Simulation summary

rhombohedral AlBiLiO$_6$Sc in R3 by PBEsol → unit cell volume (hexagonal axes) 328.6 Å³, number of formula units Z 3
Ni6TlAlN2 in P4/mmm by r2SCAN → volume of the conventional unit cell (10 atoms) 110.2 Å³
trigonal S$_3$SeSnW in P3m1 by rev-vdW-DF2 → cell volume (Z = 1) 127.1 Å³
NiRhCu2ZnAl3 in R3m by HSEsol → cell volume (hexagonal axes, 24 atoms) 299.0 Å³
hexagonal BaF$_6$Th in P$\bar{6}$m2 by r2SCAN → unit cell volume 120.2 Å³, number of formula units Z 1
cubic rhenium in Pm$\bar{3}$n by EAM (force field) → unit cell volume (8 atoms) 117.7 Å³
triclinic C$_{20}$H$_{20}$F$_6$O$_4$PS$_{12}$ in P$\bar{1}$ by rVV10 → unit cell volume (Z = 1) 739.8 Å³
Bi2O3 in P-421c by HSEsol → cell volume V 332.8 Å³, number of formula units Z 4
orthorhombic Nb$_5$Pt$_2$Ta$_3$ in Amm2 by r2SCAN → unit cell volume 348.2 Å³, number of formula units Z 2
cubic AgF$_6$Rb$_2$Rh in Fm$\bar{3}$m by rev-vdW-DF2 → volume of the unit cell (Z = 4) 664.4 Å³
orthorhombic Au$_2$Ga$_6$Pt in Immm by r2SCAN → unit cell volume 330.7 Å³, number of atoms in the cell 18, volume per atom 18.37 Å³
triclinic CsOH·4H$_2$O in P1 by r2SCAN+rVV10 → unit cell volume (15 atoms) 139.7 Å³
hexagonal GeSi in P6$_3$/mmc by PW91 → unit-cell volume 73.79 Å³, number of formula units Z 2
ScGaAl4N6 in Cm by PET-MAD-S 1.6 (machine-learned potential) → unit cell volume (24 atoms) 268.6 Å³
triclinic Pd$_{10}$SSe in P$\bar{1}$ by PBEsol → unit cell volume 176.1 Å³, number of formula units Z 1
trigonal Os$_3$PaSc$_2$ in P$\bar{3}$m1 by r2SCAN → conventional cell volume 107.5 Å³, number of formula units Z 1
orthorhombic Bi$_2$FNO in Pnma by r2SCAN+D4 → volume of the unit cell 342.6 Å³, number of formula units Z 4
trigonal Al$_2$As$_3$In$_4$Sb$_3$ in P3m1 by vdW-DF2 → cell volume 402.4 Å³, number of atoms in the cell 12
ZrTi2C3 in I4/mmm by PET-OMat-S (machine-learned potential) → cell volume V (Z = 2) 135.2 Å³
rhombohedral O$_8$S$_2$SrZn in R$\bar{3}$ by r2SCAN → unit cell volume (hexagonal axes) 421.9 Å³, number of formula units Z 3, volume per atom 11.72 Å³
LiScTiO4 in P2/c by r2SCAN → unit cell volume (14 atoms) 153.2 Å³
monoclinic HSeV in P2$_1$/m by r2SCAN+rVV10 → unit cell volume 85.74 Å³, number of formula units Z 2
rhombohedral AuSbSn$_4$ in R$\bar{3}$m by HSE06 → unit cell volume (hexagonal axes) 505.0 Å³, number of formula units Z 3
trigonal C$_5$GeSi$_4$ in P3m1 by GFN1-xTB (tight binding) → volume of the conventional unit cell 114.7 Å³, number of formula units Z 1, volume per atom 11.47 Å³
K2NaBN2 in C2/m by HSE06 → unit cell volume (Z = 4) 409.0 Å³
rhombohedral germanium phosphide in R$\bar{3}$m by r2SCAN+D3(BJ) → unit cell volume (hexagonal axes, 12 atoms) 259.3 Å³
tetragonal AlGaSb$_2$ in P$\bar{4}$m2 by LDA → conventional cell volume 113.3 Å³, number of atoms in the cell 4
tetragonal B$_3$In$_2$N$_5$ in I$\bar{4}$m2 by MACE-MPA-0 (machine-learned potential) → cell volume 182.9 Å³, number of atoms in the cell 20, volume per atom 9.146 Å³
rhombohedral LiLuS$_2$ in R$\bar{3}$m by PET-MAD-S 1.6 (machine-learned potential) → volume of the conventional unit cell (hexagonal axes) 231.9 Å³, number of formula units Z 3
trigonal dititanium nitride in P$\bar{3}$m1 by AM05 → cell volume V (Z = 1) 36.29 Å³
orthorhombic CaO$_6$SrTi$_2$ in Imm2 by SevenNet-0 (machine-learned potential) → volume of the conventional unit cell 238.7 Å³, number of formula units Z 2, volume per atom 11.93 Å³
hexagonal S$_2$Se$_2$TiW in P$\bar{6}$m2 by PBE+D3(BJ) → cell volume 114.4 Å³, number of atoms in the cell 6, volume per atom 19.07 Å³